Calculated properties

film of trigonal SrMg$_2$N$_2$(0001) on monoclinic Ba$_2$Bi$_2$O$_5$(100)
functional: r²SCAN+rVV10
ideal work of separation: 0.709 J/m²
minimum distance across the interface d$_{min}$: 1.99 Å
interfacial dipole: -0.0514 eV

Li$_2$MgBr$_4$ (Cmmm, #65), +1.5% shear, axes [100] and [001]
functional: PBE0
lowest Γ-point phonon frequency excluding acoustic modes (imaginary reported as negative): 61.31 cm-1

K$_2$AgAuTe$_2$ (P$\bar{6}$m2, #187), evaluated at temperature T = 300 K
functional: r²SCAN+rVV10
frequency below which phonons contribute 50% of κ$_L$ in 100 nm grains: 36 cm-1
frequency below which phonons contribute 90% of κ$_L$ in 100 nm grains: 87 cm-1

Sb–Te–Se glass (48 at.% Sb, 35 at.% Te and 17 at.% Se)
functional: r²SCAN+rVV10
remark: a learned potential made the glass; this method failed its lab check; its conductivities tend to be low
Allen–Feldman (AF) thermal conductivity at T = 300 K: 0.165 W m⁻¹ K⁻¹
thermal diffusivity κ/(ρc) at 300 K: 0.137 mm²/s

MgZnSe2 (R3m)
functional: r²SCAN+rVV10 shifted to the HSE06 gap
lowest photon energy with direct absorption coefficient α$_{dir}$ ≥ 1 μm⁻¹: 2.80 eV
theoretical absorption threshold measured from the band-gap energy: 0.03 eV
lowest photon energy with direct absorption coefficient α$_{dir}$ ≥ 10 μm⁻¹: 3.83 eV
589 nm absorption coefficient due to k-conserving transitions: 0.00 per μm
η$_{max}$ of an ideal 0.5 μm thick solar cell (direct transitions only): 6.9 %

Fd-3m Ca2Ta2O7(100) on P63mc CdSe(11-20)
functional: r²SCAN+rVV10 with HSE06 band edges
valence band offset (Ca$_2$Ta$_2$O$_7$ relative to CdSe): -1.36 eV
conduction band offset (Ca$_2$Ta$_2$O$_7$ relative to CdSe): 0.89 eV

Na$_6$WP$_4$ (P6$_3$mc, #186), temperature: 600, bands: hse06, doping: 19
functional: Boltzmann transport with scattering in proportion to the density of states (r²SCAN's bands fitted to HSE06's, with spin-orbit coupling)
n-type Seebeck coefficient S (10¹⁹ cm⁻³, 600 K, DOS-proportional scattering): -473 uV/K
Seebeck coefficient at 600 K and a hole concentration of 10¹⁹ cm⁻³ (scattering rate proportional to the DOS): 551 uV/K

Ag$_3$SbSe$_4$ (I$\bar{4}$2m, #121)
functional: r²SCAN+rVV10
imaginary part of the interband dielectric function at 3 eV: 8.3
imaginary part of the interband dielectric function at 5 eV: 5.3

ZrTeS$_2$ (Pm, #6), +1% (001) biaxial strain
functional: r²SCAN+D3(BJ)
V/N: 24.3 Å^3/atom

BaSrCeBiO$_6$ (P$\bar{1}$, #2)
functional: r²SCAN+rVV10
ΔE$_f$: -2.75 eV/atom

YbNi$_4$Cd (F$\bar{4}$3m, #216)
functional: HISS
electronic density of states near the Fermi level (within about 0.2 eV): 0.480 states/eV per atom

delafossite EuCuO$_2$
functional: r²SCAN+U
net magnetization: 1.07 T
spin polarisation at the Fermi level: 100 %

PdPtGe$_2$ (P2$_1$/m, #11)
functional: r²SCAN
mass density: 11.37 g/cm^3
signed distance to the hull of all other phases (positive above): -9 meV atom⁻¹
atomisation energy per atom: 4.85 eV/atom
DOS at E$_F$: 0.26 per eV per atom

Ca2ScGaSe5 (Cmc2_1)
functional: r²SCAN
dE_g/dP: -32.0 meV/GPa
theoretical band gap volume deformation potential: 1.50 eV
bulk modulus −V(∂P/∂V): 46.9 GPa

Ba2Zn2O2TeSe (P3m1), holes
functional: r²SCAN+SOC
Seebeck coefficient at 300 K and a carrier concentration of 1e+18 cm⁻³: 425 uV/K
Seebeck coefficient at 300 K and a carrier concentration of 1e+19 cm⁻³: 227 uV/K
Seebeck coefficient at 300 K and a carrier concentration of 1e+20 cm⁻³: 54 uV/K

La3TaO7 (Cmmm), holes
functional: HSE06+SOC
Seebeck coefficient at 600 K and a carrier concentration of 1e+18 cm⁻³: 786 uV/K
Seebeck coefficient at 600 K and a carrier concentration of 1e+19 cm⁻³: 587 uV/K
Seebeck coefficient at 600 K and a carrier concentration of 1e+20 cm⁻³: 390 uV/K
Seebeck coefficient at 600 K and a carrier concentration of 1e+21 cm⁻³: 198 uV/K

ZnTe, Zr$_\text{i}$ migration, +1 charge state, unpaired electrons: 3
functional: r²SCAN
remark: The search reached its limit of time before it had tried every likely hop, so a lower path is likelier than usual; If the spin changes on the way, to 1 unpaired electrons, the barrier in r2SCAN could be as low as 1.38 eV
migration barrier for 3D percolation: 2.01 eV

Cs$_2$KScBi$_2$ (Ibam, #72)
functional: r²SCAN+rVV10
ΔE$_f$: -0.71 eV/atom

TaHf2MoCo2 (Fmm2)
functional: SevenNet-l3i5 (machine-learned potential)
V/N: 16.1 Å^3/atom

film of monoclinic Cu$_2$SnS$_3$(010) on monoclinic Cu$_2$GeSe$_3$(010)
functional: r²SCAN+rVV10
ideal work of separation: 1.20 J/m²
minimum distance across the interface d$_{min}$: 2.24 Å
interfacial dipole: 0.111 eV

TiTaO4 (P21/c)
functional: r²SCAN+U shifted to the HSE06 gap
theoretical absorption threshold measured from the band-gap energy: 0.49 eV
lowest photon energy with direct absorption coefficient α$_{dir}$ ≥ 10 μm⁻¹: 2.88 eV
589 nm absorption coefficient due to k-conserving transitions: 0.58 per μm
η$_{max}$ of an ideal 0.5 μm thick solar cell (direct transitions only): 14.4 %

C$_{13}$H$_{13}$NO$_2$S (P2$_1$, #4)
functional: r²SCAN+rVV10
G: 4.3 GPa
modulus of elasticity in tension: 11.6 GPa
lateral contraction ratio ν: 0.34
mass density: 1.45 g/cm^3
bulk modulus −V(∂P/∂V): 12.1 GPa
universal elastic anisotropy index: 1.8

film of cubic BaF$_2$(110) on SiO$_2$(100) (P4$_1$2$_1$2)
functional: r²SCAN+rVV10
minimum distance across the interface d$_{min}$: 1.61 Å

Na$_3$InF$_6$ (R$\bar{3}$, #148)
functional: r²SCAN
energy above the hull (EAH): 9 meV atom⁻¹
atomisation energy per atom: 4.03 eV/atom
mass density: 3.52 g/cm^3

NiPbF$_6$ (R$\bar{3}$, #148), Sn on the Pb site (Sn$_\text{Pb}$), 1 in every 4 substituted
functional: r²SCAN
a: 5.098 Å
c-axis length: 14.11 Å
mean dopant-site bond length (CN = 6): 1.981 Å
per-atom volume change ΔV/V$_0$: -0.889 %

YZnPS (R$\bar{3}$m, #166)
functional: HSE06
theoretical direct band gap: 1.94 eV
theoretical electronic band gap E$_g$ with SOC included: 1.75 eV

Ba$_3$AlHO$_4$ (Pnma, #62)
functional: r²SCAN
root-mean-square displacement of Ba along one axis at 298 K: 0.090 Å
root-mean-square displacement of Al along one axis at 298 K: 0.075 Å
root-mean-square displacement of O along one axis at 298 K: 0.108 Å
root-mean-square displacement of H along one axis at 298 K: 0.173 Å

FeZr$_6$Br$_{12}$ (3$\bar{2}$$\bar{1}$2) (R$\bar{3}$, #148)
functional: r²SCAN+rVV10
surface energy: 0.25 J/m²

TaRu2Ge (I4/mmm), (100) surface, 8.3 Å film
functional: r²SCAN
work function: 4.54 eV

IrNi5 (P-62m), (10-10) surface, 3.8 Å film
functional: HSE06
magnetization M: 1.01 μB per atom

film of cubic ScPt(110) on tetragonal CuAlS$_2$(101)
functional: r²SCAN+rVV10
minimum distance across the interface d$_{min}$: 2.40 Å
interfacial dipole: -1.18 eV

Sc$_2$SbS$_7$ (C2, #5)
functional: r²SCAN+rVV10
theoretical direct band gap: 1.39 eV